Calculated properties

Task: estimate the DFT (LDA) result for CsCl-type YAl.
Answer: unit cell volume (Z = 1) 43.92 Å³

Q: What does DFT-r2SCAN give for Pd2Cu5 (C2/c, #15)?
A: The unit-cell volume (Z = 4) is 352.4 Å³ and the volume per atom is 12.59 Å³.

Task: estimate the Buckingham (force field) result for brookite TiO2.
Answer: volume of the conventional unit cell 253.6 Å³ and number of atoms in the cell 24

Task: estimate the DFT (LDA) result for Zr4N3O (Cmmm).
Answer: unit-cell volume (16 atoms) 186.0 Å³